Simulation summary

| Compound | Symmetry | Method | Plasma frequency [eV] | rms electron group velocity at E$_{F}$ [×10⁵ m/s] | ρλ [×10⁻¹⁶ Ω m²] | Lowest free-carrier plasma energy [eV] | max. plasma freq. [eV] | Resistivity–mean free path product along the best axis [×10⁻¹⁶ Ω m²] |
|---|---|---|---|---|---|---|---|---|
| Sc8N5 | R-3m | r2SCAN | 3.03 | 3.23 | 18.7 | 1.11 | 3.62 | 13.0 |